Compound & Symmetry & Functional & Result \\
\hline
Al₂Cu₃Re & P4/nmm, #129 & r2SCAN+rVV10 & volume of the conventional unit cell (12 atoms) 151.7 Å³ \\
AlCu₂N₂I & I4̄m2, #119 & PET-OMAD-S (machine-learned potential) & volume of the conventional unit cell (12 atoms) 156.4 Å³ \\
CrN & I4/mmm & PET-OMat-S (machine-learned potential) & unit cell volume (Z = 2) 35.17 Å³; volume per atom 8.793 Å³ \\
Ga₂Ni₄ZrHf₃Sb₂ & C2, #5 & PBEsol & unit cell volume 417.6 Å³; number of formula units Z 2 \\
Ta₂Ti₅B₁₀N₂ & R3̄m, #166 & r²SCAN & unit cell volume (hexagonal axes) 507.9 Å³; number of atoms in the cell 57 \\
NaZn2AlTe4 & I-42m & optPBE-vdW & cell volume (Z = 2) 518.8 Å³; volume per atom 32.43 Å³ \\
CoCuP & F4̄3m, #216 & r2SCAN+rVV10 & volume of the conventional unit cell 144.4 Å³; number of formula units Z 4 \\
H₅AsCl₂ & Imm2, #44 & r2SCAN+D3(BJ) & cell volume (16 atoms) 303.6 Å³; volume per atom 18.98 Å³ \\
AgPd₆V & P4/mmm, #123 & r²SCAN & cell volume V 119.6 Å³; number of atoms in the cell 8; volume per atom 14.95 Å³ \\
Ni₈YLaGe₂ & Immm, #71 & PBEsol & volume of the conventional unit cell (24 atoms) 333.1 Å³; volume per atom 13.88 Å³ \\
ZnBe2Se3 & Imm2 & r2SCAN+rVV10 & unit cell volume 224.5 Å³; number of atoms in the cell 12; volume per atom 18.71 Å³ \\
OsRb₂O₂Cl₄ & I4/mmm, #139 & r2SCAN+rVV10 & cell volume 442.4 Å³; number of atoms in the cell 18 \\
Au₈Ag₇SrF₃₂ & I422, #97 & PBE0 & volume of the conventional unit cell (Z = 2) 1517 Å³ \\
AgSr₂Sb & R3̄m, #166 & r²SCAN & conventional cell volume (hexagonal axes) 375.7 Å³; number of formula units Z 3 \\
Tl₄KS₂I & I4/mcm, #140 & r2SCAN+rVV10 & conventional cell volume 970.9 Å³; number of atoms in the cell 32 \\
PdI₂O₆ & Pbca, #61 & PBE+D3 & volume of the conventional unit cell 534.2 Å³; number of atoms in the cell 36 \\